DFT results

Task: estimate the BLYP result for HfZrNi<sub>4</sub>Al<sub>2</sub> (P-6m2).
Answer: ΔH<sub>f</sub> -0.68 eV/atom

Task: estimate the HSE06 result for Zr<sub>4</sub>PtIn<sub>2</sub>Ga (I4/mmm) (remark: doubtful: it includes the strain energy of another functional's geometry).
Answer: ΔH<sub>f</sub> -0.60 eV/atom

Q: What does r2SCAN give for Ti<sub>3</sub>Se (I-4)?
A: The ΔH<sub>f</sub> is -0.70 eV/atom.

Q: What does r2SCAN give for Sc2MoC2N (P63/mmc)?
A: The ΔH<sub>f</sub> is -1.02 eV/atom.

Q: What does r²SCAN+D3(BJ) give for CaSnSeO<sub>6</sub> (P312)?
A: The ΔH<sub>f</sub> is -1.73 eV/atom.

Task: estimate the r2SCAN result for double perovskite Ca<sub>2</sub>AlNbO<sub>6</sub>.
Answer: ΔH<sub>f</sub> -3.29 eV/atom

Q: What does r²SCAN+U give for Ba<sub>4</sub>Ni<sub>5</sub>Si<sub>4</sub>O<sub>20</sub> (C2/m)?
A: The ΔH<sub>f</sub> is -2.36 eV/atom.

Q: What does B3LYP give for AgTaO3 (R3c)?
A: The ΔH<sub>f</sub> is -2.25 eV/atom.

Q: What does r²SCAN+rVV10 give for ZnPdScF<sub>7</sub> (P-1)?
A: The ΔH<sub>f</sub> is -2.89 eV/atom.

Task: estimate the TM result for IrCo<sub>2</sub> (C2/m) (remark: doubtful: it includes the strain energy of another functional's geometry).
Answer: ΔH<sub>f</sub> 0.05 eV/atom

Q: What does PBEsol give for ZrAuIn (P63mc)?
A: The ΔH<sub>f</sub> is -0.49 eV/atom.

Q: What does r²SCAN+rVV10 give for CsNa2CuS2 (I4/mmm)?
A: The ΔH<sub>f</sub> is -1.07 eV/atom.

Q: What does PBEsol give for Zr<sub>4</sub>N<sub>3</sub> (P6<sub>3</sub>/mmc)?
A: The ΔH<sub>f</sub> is -1.61 eV/atom.

Q: What does r2SCAN give for Ba<sub>8</sub>CuSi<sub>16</sub> (Pm)?
A: The ΔH<sub>f</sub> is -0.42 eV/atom.

Q: What does r²SCAN+U give for KSr<sub>2</sub>Ni<sub>2</sub>O<sub>6</sub> (C2/c)?
A: The ΔH<sub>f</sub> is -1.83 eV/atom.

Task: estimate the AM05 result for ZnLaSn (I4/mmm) (remark: doubtful: it includes the strain energy of another functional's geometry).
Answer: ΔH<sub>f</sub> -0.52 eV/atom